Within r²SCAN, orthorhombic Au2Sr [Imma] is found to have a conventional cell volume (Z = 4) of 296.4 Å³.
trigonal PtZrS3Te [P3m1] was studied in rVV10, where its conventional cell volume equals 139.5 Å³, its number of atoms in the cell equals 6 and its volume per atom equals 23.25 Å³.
Bi2Sb2STe5 [R3m] was studied in HSE06+D3, where its conventional cell volume (hexagonal axes) equals 956.0 Å³ and its number of atoms in the cell equals 30.
Within GGA-PBE, monoclinic Ga4Fe3V9 [Pm] is found to have a conventional cell volume of 206.7 Å³ and a number of formula units Z of 1.
Within r²SCAN, orthorhombic K2S3O6 [Pnma] is found to have a conventional cell volume of 769.6 Å³, a number of atoms in the cell of 44 and a volume per atom of 17.49 Å³.
Within r²SCAN, orthorhombic Cu4Y3Si4 [Immm] is found to have a conventional cell volume (Z = 2) of 368.3 Å³.
Within vdW-DF2, tetragonal AlIn2La [P4/mmm] is found to have a conventional cell volume (Z = 1) of 115.0 Å³.
rhombohedral AlSc3YN5 [R3m] was studied in GGA-PBE, where its conventional cell volume (hexagonal axes) equals 346.4 Å³ and its number of formula units Z equals 3.
Within r²SCAN, ScNi6As4 [P-6m2] is found to have a conventional cell volume (11 atoms) of 146.3 Å³.
triclinic ScI4 [P-1] was studied in r²SCAN+rVV10, where its conventional cell volume (Z = 2) equals 426.9 Å³.
orthorhombic PdTa2Si2 [Immm] was studied in LDA, where its conventional cell volume equals 145.9 Å³ and its number of atoms in the cell equals 10.
Within HSE06, CsCl-type RuV is found to have a conventional cell volume of 26.18 Å³ and a number of atoms in the cell of 2.
2H-WTe2 was studied in rev-vdW-DF2, where its conventional cell volume (Z = 2) equals 159.3 Å³.
CdZn3S2Te2 [R3m] was studied in r²SCAN, where its conventional cell volume (hexagonal axes) equals 607.8 Å³ and its number of formula units Z equals 3.
orthorhombic KSiON [P212121] was studied in r²SCAN, where its conventional cell volume equals 215.4 Å³ and its number of atoms in the cell equals 16.
Within HSE06, KZrF5 [Immm] is found to have a conventional cell volume (Z = 2) of 289.0 Å³.
tetragonal ScY3Mg2 [P4/mmm] was studied in GGA-PBEsol, where its conventional cell volume equals 161.5 Å³, its number of formula units Z equals 1 and its volume per atom equals 26.92 Å³.
orthorhombic Ni2NbScSi2 [Pmn21] was studied in r²SCAN, where its conventional cell volume equals 167.3 Å³ and its number of atoms in the cell equals 12.
orthorhombic AlRe2B2 [Cmmm] was studied in SevenNet-l3i5 (machine-learned potential), where its conventional cell volume (Z = 2) equals 111.3 Å³.
Within LDA, 3C-SiC is found to have a conventional cell volume (Z = 4) of 81.64 Å³.
Within EAM (force field), orthorhombic Al2Pt2Co [Imm2] is found to have a conventional cell volume of 144.6 Å³, a number of atoms in the cell of 10 and a volume per atom of 14.46 Å³.
Within r²SCAN, orthorhombic InCu2Y [Pmma] is found to have a conventional cell volume of 148.9 Å³, a number of formula units Z of 2 and a volume per atom of 18.61 Å³.
Within r²SCAN, monoclinic TcK3Rb2O6 [C2/m] is found to have a conventional cell volume of 412.1 Å³ and a number of atoms in the cell of 24.
Within r²SCAN, orthorhombic Ga2NiY5 [Fmmm] is found to have a conventional cell volume of 1586 Å³ and a number of atoms in the cell of 64.